crystal & symmetry & theory & remark & result \\
\hline
amorphous Si47Te53 & - & r2SCAN+rVV10 & a learned potential made the glass; this method failed its lab check; its conductivities tend to be low & Allen–Feldman (AF) thermal conductivity at T = 300 K 0.144 W/(m K); thermal diffusivity a (T = 300 K) 0.125 mm²/s \\
K2Co(H2P2O7)2·2H2O & P-1 & r2SCAN+U & - & ∂E$_{g}$/∂p -12.9 meV/GPa; calculated bandgap volume deformation potential α$_{V}$ 0.31 eV; calculated direct-gap volume deformation potential a$_{V}$ 0.31 eV; relative change in magnetic moment per unit volumetric strain, (dM/M)/(dV/V) -0.01; inverse volume compressibility 23.7 GPa \\